| formula | space group | method | result |
|---|---|---|---|
| tantalum molybdenum oxide TaMoO4 | I41md, #109 | r2SCAN+U | average on-site harmonic force constant for tantalum 385 N/m; average on-site harmonic force constant for molybdenum 377 N/m; average on-site harmonic force constant for oxygen 215 N/m |
| C9H12N4O3 | P-1 | HSE | calculated energy gap 5.19 eV |
| magnesium platinum silicide Mg4Pt7Si6 | Im-3m, #229 | r²SCAN | ε1 at 633 nm 8.5; imaginary part of the dielectric constant at a wavelength of 633 nm 28 |
| NiLaGeSi | Cmcm, #63 | r²SCAN | shear modulus 65.0 GPa; Young modulus 162 GPa; Poisson's ratio σ 0.25; calculated density 6.67 g/cm3; inverse volume compressibility 107 GPa; universal anisotropy index A^U 0.15 |